Simulation summary

compound	space group	theory	remark	result
α-Sn	Fd-3m	PET-OMat-S (machine-learned potential)	-	cell volume V (8 atoms) 294.6 Å³
ordered Si₀.₅Ge₀.₅	Cm	DFT-LDA	-	cell volume V (12 atoms) 247.3 Å³
CuTeI	P4₁22	r2SCAN+rVV10	-	cell volume V (Z = 4) 350.5 Å³; volume per atom 29.21 Å³
CaTe₃O₈	C2/c	r2SCAN meta-GGA	-	cell volume V (48 atoms) 647.0 Å³; volume per atom 13.48 Å³
SrAuSi	P-6m2	rev-vdW-DF2	-	cell volume V 73.21 Å³; number of formula units Z 1
KLuS₂	R-3m	WC	-	cell volume V (hexagonal axes) 287.7 Å³; number of formula units Z 3
Mg2NiS4	Imma	r2SCAN meta-GGA	-	cell volume V (Z = 4) 528.4 Å³; volume per atom 18.87 Å³
In4Hf2PbO12	P1	PET-MAD-S 1.6 (machine-learned potential)	-	cell volume V 237.4 Å³; number of atoms in the cell 19; volume per atom 12.49 Å³
bcc Co	-	r2SCAN-L	-	cell volume V (2 atoms) 21.82 Å³
Hf4AlN3	P63/mmc	PET-MAD-S 1.6 (machine-learned potential)	-	cell volume V 217.7 Å³; number of atoms in the cell 16
double perovskite Rb₂NaInF₆	-	PBE0	-	cell volume V (Z = 4) 668.4 Å³; volume per atom 16.71 Å³
CsPbCO3H	P-6m2	r2SCAN meta-GGA	-	cell volume V (Z = 1) 125.6 Å³; volume per atom 17.94 Å³
isoferroplatinum (FePt₃)	-	SevenNet-0 (machine-learned potential)	not the ground state	cell volume V 58.48 Å³; number of atoms in the cell 4
Cd₅S₂Se₂Te	R3m	DFT (PBEsol)	-	cell volume V (hexagonal axes, 30 atoms) 663.1 Å³; volume per atom 22.10 Å³
AgHg₂GaS₄	I-42m	r2SCAN+rVV10	-	cell volume V (16 atoms) 373.6 Å³
Pb₂HfTiO₆	P4mm	DFT (PBEsol)	-	cell volume V 133.4 Å³; number of formula units Z 1; volume per atom 13.34 Å³